DFT results

compound	space group	method	remark	result
Zr2Fe3Al	No. 166	revTPSS	-	conventional cell volume (hexagonal axes) 261.5 Å³; number of formula units Z 3
LiY4N4	No. 139	r²SCAN	-	unit cell volume 272.9 Å³; number of atoms in the cell 18
ZrW2O8	P213	revPBE+D3	D3 may have made this false	unit cell volume 792.9 Å³; number of formula units Z 4
HfSiO4	No. 65	SCAN	-	unit cell volume (12 atoms) 119.9 Å³
PNbO4	Cmcm	HSE	-	unit cell volume 395.3 Å³; number of formula units Z 4
FeCoNi4	No. 25	MEAM (force field)	-	cell volume V 67.04 Å³; number of atoms in the cell 6
PrBiTe	P4/nmm	r²SCAN	-	volume of the unit cell (Z = 2) 193.4 Å³; volume per atom 32.23 Å³
K3Sr2TcO6	C2/m	r²SCAN	-	volume of the conventional unit cell (Z = 2) 385.9 Å³
Co8N	Fm-3m	SevenNet-0 (machine-learned potential)	-	unit-cell volume 376.5 Å³; number of atoms in the cell 36
InCdBiCl6	P312	GGA-PBEsol	-	cell volume V 278.3 Å³; number of formula units Z 1; volume per atom 30.92 Å³
Nb5Ga2C3	No. 166	MACE-MPA-0 (machine-learned potential)	-	volume of the conventional unit cell (hexagonal axes) 422.1 Å³; number of formula units Z 3
CaTa2O6	No. 12	r²SCAN	-	unit cell volume (18 atoms) 247.6 Å³; volume per atom 13.76 Å³